DFT results

Task: estimate the r²SCAN result for the (001) surface of Sr3Pt4Si2 [C2/m] (ending in Pt over SrSi).
Answer: outer atoms move out from slab middle (Pt) -0.52 Å